DFT results

r²SCAN run on Ba2La4CuPtO10 (space group Cmmm, no. 65) finished: bulk modulus = 124 GPa
r²SCAN run on Mg6Au5 (space group Immm, no. 71) finished: electrons per atom (filled shells, Au 5d) = 9.8, band centre from the Fermi level (filled shells, Au 5d) = -5.09 eV
r2SCAN+rVV10 run on R-3m CdCl2(0001) on Cmc21 Al4CO4(110) finished: work of separation = 0.346 J/m², shortest distance across = 2.19 Å, interface dipole = -0.440 eV
r2SCAN+rVV10 run on bilayer with WSeS on top of MoxW1−xSe2 (x = 0.5) finished: binding energy = 17.51 meV/Å², spacing = 3.467 Å, interface dipole = 0.028 eV
r2SCAN+rVV10 run on AgCuGe2Te4 (space group Fmm2, no. 42) finished: nearest neighbours (Cu–Te) = 2.55 Å, nearest neighbours (Ge–Te) = 2.69 Å, nearest neighbours (Ag–Te) = 2.77 Å
HSE06 run on V2O5 (space group P42/mbc) finished: magnetic moment = 0.00 μB per atom
r²SCAN run on natisite-type Li2TiGeO5 finished: energy above hull = 1 meV/atom, cohesive energy = 5.41 eV/atom, density = 3.68 g/cm³
r²SCAN run on PbCdOCl2 (space group P21/c, no. 14), T = 300 K finished: lattice thermal conductivity within one 100 nm grain (a) = 0.63 W/(m K), lattice thermal conductivity within one 100 nm grain (b) = 0.51 W/(m K), lattice thermal conductivity within one 100 nm grain (c) = 1.1 W/(m K)
r²SCAN run on LaBePuN3 (space group P-1, no. 2) finished: energy above hull = 20 meV/atom, cohesive energy = 5.62 eV/atom, density = 8.25 g/cm³, formation energy with spin-orbit coupling = -1.421 eV/atom
r²SCAN run on ordered Al0.25Ga0.75N (space group Cm, no. 8) finished: shear modulus (Hill average) = 115.5 GPa, Young's modulus (Hill average) = 290.9 GPa, highest zone-centre vibration of the computed cell = 713.0 cm⁻¹, energy of mixing from AlN and GaN in the P63mc structure = 4.721 meV/atom, Poisson's ratio (Hill average) = 0.259, Vickers hardness (empirical estimate) = 17.45 GPa
r2SCAN+rVV10 run on Ir(100) (Fm-3m) covered by NdSe(100) (Fm-3m) finished: work of separation = 3.11 J/m², shortest distance across = 2.85 Å, contact potential = -3.32 eV
HSE06 run on Zr3TaC2N2 (space group R-3m), -1.5% biaxial strain in the (0001) plane finished: volume = 11.6 Å³ per atom